Q: What does PBE+D3(BJ) give for CdSnO2 (space group Pmm2, no. 25)?
A: The volume of the conventional unit cell (Z = 4) is 264.5 Å³.

Q: What does PET-OMAD-S (machine-learned potential) give for ScPb2BiS6 (space group Fm-3m, no. 225)?
A: The volume of the conventional unit cell is 995.2 Å³ and the number of atoms in the cell is 40.

Q: What does LDA give for Ni2GeSi (space group Pmc21)?
A: The volume of the conventional unit cell is 97.57 Å³ and the number of formula units Z is 2.

Task: estimate the SevenNet-l3i5 (machine-learned potential) result for InGa5As6 (space group P31m).
Answer: volume of the conventional unit cell (12 atoms) 296.9 Å³ and volume per atom 24.74 Å³

Q: What does r²SCAN give for PdInGa5 (space group P4/mmm, no. 123)?
A: The volume of the conventional unit cell (7 atoms) is 133.5 Å³ and the volume per atom is 19.07 Å³.

Q: What does r2SCAN+D3(BJ) give for Pt3Sn2S2 (space group R-3m, no. 166)?
A: The volume of the conventional unit cell (hexagonal axes, 21 atoms) is 419.0 Å³.

Task: estimate the r²SCAN result for TaNb2Au6In3 (space group Cmmm).
Answer: volume of the conventional unit cell (Z = 2) 443.9 Å³

Q: What does r2SCAN+rVV10+SOC give for Li7TaO6 (space group R3, no. 146)?
A: The volume of the conventional unit cell (hexagonal axes, Z = 3) is 380.8 Å³.

Task: estimate the HSE result for CsNbBr3 (space group P63/mmc).
Answer: volume of the conventional unit cell 334.3 Å³ and number of formula units Z 2

Task: estimate the PET-OMAD-S (machine-learned potential) result for La2Ir2Al2Ga (space group C2/m, no. 12).
Answer: volume of the conventional unit cell (14 atoms) 284.6 Å³

Q: What does r²SCAN give for Y3SbO6 (space group R-3, no. 148)?
A: The volume of the conventional unit cell (hexagonal axes) is 910.7 Å³, the number of formula units Z is 6 and the volume per atom is 15.18 Å³.

Q: What does GGA-PBEsol give for CoTaNbO6 (space group Cm, no. 8)?
A: The volume of the conventional unit cell is 215.2 Å³ and the number of atoms in the cell is 18.

Q: What does r2SCAN+rVV10 give for CrV2Te4 (space group Cm)?
A: The volume of the conventional unit cell (Z = 2) is 340.8 Å³.

Task: estimate the r2SCAN+D4 result for Cd3SCl4 (space group P3m1, no. 156).
Answer: volume of the conventional unit cell 191.0 Å³ and number of formula units Z 1

Task: estimate the HSE result for Pb2ZrTiO6 (space group I4mm, no. 107).
Answer: volume of the conventional unit cell 272.0 Å³ and number of atoms in the cell 20

Task: estimate the rev-vdW-DF2 result for CaBi2Te2Se2 (space group R-3m).
Answer: volume of the conventional unit cell (hexagonal axes, Z = 3) 661.9 Å³

Task: estimate the CHGNet 0.3.0 (machine-learned potential) result for NbV3O8 (space group Cmmm, no. 65).
Answer: volume of the conventional unit cell 262.2 Å³ and number of formula units Z 2

Task: estimate the r2SCAN+SOC result for HgZnSe2 (space group Pmc21, no. 26).
Answer: volume of the conventional unit cell 206.1 Å³ and number of formula units Z 2

Task: estimate the PET-OMAD-S (machine-learned potential) result for BaTaO3 (space group Pm-3m, no. 221).
Answer: volume of the conventional unit cell (Z = 1) 67.65 Å³

Task: estimate the r²SCAN result for Ag4SiS4 (space group C2, no. 5).
Answer: volume of the conventional unit cell (Z = 2) 370.8 Å³

Task: estimate the GGA-PBEsol result for rock-salt ZrN (space group Fm-3m).
Answer: volume of the conventional unit cell 94.33 Å³, number of formula units Z 4 and volume per atom 11.79 Å³

Task: estimate the PET-OMAD-S (machine-learned potential) result for Ti5Si (space group Cmmm, no. 65).
Answer: volume of the conventional unit cell (Z = 2) 187.1 Å³

Q: What does r²SCAN give for BaSiH6 (space group R-3m, no. 166)?
A: The volume of the conventional unit cell (hexagonal axes, Z = 3) is 267.8 Å³.

Task: estimate the PET-OMAD-S (machine-learned potential) result for HfTaC2 (space group P4/mmm, no. 123).
Answer: volume of the conventional unit cell 46.00 Å³ and number of atoms in the cell 4